Calculated properties

Crystal  Space group  Case  Method  Result  measured
4H-Ge  P63/mmc  (10-10) surface, ending in Ge over 2 Ge, from the bulk band edges  HSE  surface IP 4.70 eV  Ge (Fd-3m): surface ionisation energy = 4.8 eV (vacuum-cleaved surface)
LiSc2BiO6  R3  R3 order with 12% unlike pairs  r²SCAN  conduction-band effective mass 0.51 mₑ  -
IrAgZn4  C2/m, monoclinic  -  r²SCAN  density of states at the Fermi level with spin-orbit coupling 0.30 per eV per atom  -
AgMnTe2  P1, triclinic  -  r²SCAN+rVV10  spin polarization P at the Fermi energy 3 %  -
Sr11InP9  Iba2, orthorhombic  -  r²SCAN+rVV10  compression modulus 44 GPa  -
KLi2Sb  Fm-3m, cubic  -  HSE12  computed E_g 2.25 eV  -
BaZrS3  Cc, monoclinic  -  r²SCAN+rVV10  V_zz(Ba) 5.53 ×10²¹ V/m²; Ba quadrupolar asymmetry parameter η_Q 0.64; magnitude of e²qQ/h at the Ba site 31.5 MHz; highest nuclear quadrupole resonance frequency of barium 16.8 MHz; V_zz(Zr) -6.31 ×10²¹ V/m²; Zr quadrupolar asymmetry parameter η_Q 0.46  -
Ni2ZnGa4  R-3m, rhombohedral  -  r²SCAN  occupation n_3d per Ni atom 8.9; centre of gravity of the occupied Ni 3d states with respect to the Fermi energy -2.21 eV; occupation n_3d per Zn atom 9.9; centre of gravity of the occupied Zn 3d states with respect to the Fermi energy -7.37 eV; occupation n_4s per Ga atom 1.2; centre of gravity of the occupied Ga 4s states with respect to the Fermi energy -6.39 eV  -
BaV2MoO8  C2/m, monoclinic  -  r²SCAN+U  mass per unit volume 3.98 g/cc  -
Sr3Ga3N5  P-1  holes  r²SCAN+SOC  thermoelectric power at 600 K and a carrier density of 1e+18 cm⁻³ 698 uV/K; thermoelectric power at 600 K and a carrier density of 1e+19 cm⁻³ 500 uV/K; thermoelectric power at 600 K and a carrier density of 1e+20 cm⁻³ 304 uV/K; thermoelectric power at 600 K and a carrier density of 1e+21 cm⁻³ 126 uV/K  -
Y6SnSb2  P-62m  -  r²SCAN+rVV10  mass per unit volume 5.81 g/cc  -
Sc2O  I41/amd  -  r²SCAN  Drude plasma energy 2.6 eV; root-mean-square Fermi velocity 0.33 ×10⁶ m/s; Allen–Dynes logarithmically averaged phonon energy 27 meV; root-mean-square phonon energy ħω_2 weighted by electron–phonon coupling 33 meV; λ⟨ω²⟩ 290 meV²; λ-weighted median phonon energy 26 meV  -